Simulation summary

compound, space group, method, EFG tensor eigenvalue V_zz for Cu [×10²¹ V/m²], Cu-site field-gradient asymmetry parameter, Cu quadrupolar coupling constant C_Q (absolute value) [MHz], highest nuclear quadrupole resonance frequency of copper [MHz]
Sr2Cu(SeO3)3, P-1, r2SCAN, -16.1, 0.05, 85.6, 42.8